Simulation summary

Q: What does optB88-vdW give for rock-salt PbTe (Fm-3m)?
A: The longitudinal sound speed is 3.06 km s⁻¹, the transverse acoustic velocity is 1.77 km s⁻¹ and the Debye temperature is 169 K.
Measurements on it find a longitudinal speed of sound of 2900 m/s (NaCl type), a transverse speed of sound of 1.61 km/s (rock-salt, ultrasonic) and a Debye temperature of 135.9 K (diffraction, average of cation and anion sublattice values from atomic displacements, laboratory powder XRD).

Q: What does PBE+U give for tetravanadium heptoxide (P-1)?
A: The longitudinal sound speed is 8.21 km s⁻¹, the transverse acoustic velocity is 4.33 km s⁻¹ and the Debye temperature is 656 K.
In experiments on V4O7 (P-1), the Debye temperature is 729 K.